[r²SCAN+rVV10] K3CsBr4 [Cmmm, No. 65]: energy above hull (E_hull) = 27 meV atom⁻¹, cohesive energy = 3.16 eV/atom, ρ_calc = 3.11 g cm⁻³
[r2SCAN] CdCu2GeSeS3 [Cm, No. 8]: energy above hull (E_hull) = 14 meV atom⁻¹, cohesive energy = 3.51 eV/atom, ρ_calc = 4.92 g cm⁻³
[r²SCAN+U+rVV10] CrCo2TlCl8 [R-3, No. 148]: energy above hull (E_hull) = 79 meV atom⁻¹, ρ_calc = 3.89 g cm⁻³, SOC-corrected formation energy = -1.119 eV/atom
[r²SCAN+U] FeCsO2 [Pbca, No. 61]: energy above hull (E_hull) = 0.0 meV atom⁻¹, ρ_calc = 4.95 g cm⁻³
[r²SCAN+rVV10] AlZnRbAs2 [Cmme, No. 67]: energy above hull (E_hull) = 46 meV atom⁻¹, cohesive energy = 3.01 eV/atom, ρ_calc = 4.10 g cm⁻³
[r²SCAN+rVV10] C3H10CaCl2N2O4 [P-1, No. 2]: energy above hull (E_hull) = 90 meV atom⁻¹, cohesive energy = 4.29 eV/atom, ρ_calc = 1.73 g cm⁻³
[r²SCAN+U] PuNa2Cs3Cl9 [P-3m1, No. 164]: energy above hull (E_hull) = 28 meV atom⁻¹, ρ_calc = 3.47 g cm⁻³
[r²SCAN+U+rVV10] MoRb2IBr5 [I4mm, No. 107]: energy above hull (E_hull) = 65 meV atom⁻¹, ρ_calc = 4.36 g cm⁻³, SOC-corrected formation energy = -1.248 eV/atom
[r²SCAN+rVV10] RhGeS3 [C2/m, No. 12]: energy above hull (E_hull) = 100 meV atom⁻¹, cohesive energy = 4.26 eV/atom, ρ_calc = 4.51 g cm⁻³
[r²SCAN+rVV10] PaBi3Tl3Se8 [R-3m, No. 166]: energy above hull (E_hull) = 21 meV atom⁻¹, cohesive energy = 3.59 eV/atom, ρ_calc = 7.46 g cm⁻³, SOC-corrected formation energy = -0.634 eV/atom
[r2SCAN] YLiO2 [Pnma, No. 62]: energy above hull (E_hull) = 0.0 meV atom⁻¹, cohesive energy = 6.02 eV/atom, ρ_calc = 4.29 g cm⁻³; vs measured: YLiO2 (phase not stated): density = 4.12 g/cm³
[r2SCAN] KOCN (potassium cyanate) [R3m, No. 160]: energy above hull (E_hull) = 64 meV atom⁻¹, cohesive energy = 5.10 eV/atom, ρ_calc = 1.70 g cm⁻³
[r²SCAN+rVV10] C14H20O5 [P21]: energy above hull (E_hull) = 173 meV atom⁻¹, cohesive energy = 4.65 eV/atom, ρ_calc = 1.44 g cm⁻³
[r²SCAN+rVV10] RhBa6As2Cl3 [C2/m, No. 12]: energy above hull (E_hull) = 0.0 meV atom⁻¹, cohesive energy = 4.22 eV/atom, ρ_calc = 4.72 g cm⁻³
[r²SCAN+rVV10] AgNa3Cl6 [P21/c, No. 14]: energy above hull (E_hull) = 62 meV atom⁻¹, cohesive energy = 2.86 eV/atom, ρ_calc = 2.77 g cm⁻³
[r²SCAN+rVV10] RbK2RhCl6 [Pmmn]: energy above hull (E_hull) = 66 meV atom⁻¹, cohesive energy = 3.36 eV/atom, ρ_calc = 2.57 g cm⁻³